r2SCAN+rVV10 gives cobalt monotelluride in P4/nmm, No. 129 a d(log moment)/d(log volume) of 1.18 and a modulus of hydrostatic compression of 30.3 GPa.

DFT-LDA gives the (010) facet of Ba1 S3 Sn1 in Pnma, No. 62 (d_slab = 7.9 Å) a CBM depth below vacuum of 4.00 eV.

r2SCAN+U predicts that delafossite silver iron oxide in R-3m, No. 166 has a max. phonon frequency of 665 cm⁻¹, a DOS-weighted average phonon frequency ω_av of 306 cm⁻¹, a Debye temperature from the first moment of the phonon density of states of 587 K, a maximum phonon gap width Δω_max of 7 cm⁻¹, a ZPE of 56.9 meV atom⁻¹ and a constant-volume specific heat capacity at 298 K of 0.413 J/g·K.

DFT (r2SCAN) gives Co1 Ni1 Si4 in R-3m, No. 166 a root mean square Fermi velocity of 9.60 10⁵ m/s.

DFT (r2SCAN) predicts that V5Ru6Ga in Cmmm has a Curie transition temperature of 244 K, a magnetic transition temperature from mean-field theory (MFT) of 335 K, a Curie–Weiss temperature of 327 K and a magnon band width of 502 meV.

r2SCAN+U+rVV10 predicts that Cl6 Mn1 Sr1 Tl2 in R-3, No. 148 has a magnitude of the Cl quadrupole coupling constant of 9.52 MHz and a max. NQR freq. (Cl) of 4.77 MHz.

DFT (r2SCAN) predicts that the (100) facet of C1 Ru3 Zr1 in Pm-3m, No. 221 (top layer ZrRu, then Ru2C) has a vacuum work function of 4.43 eV.

r2SCAN+rVV10 gives a film of Co2Si-type Ni2Ge(001) on cubic CaF2(111) a shortest nearest-neighbor distance across the interface of 2.11 Å and an interface dipole potential step ΔV of 1.02 eV.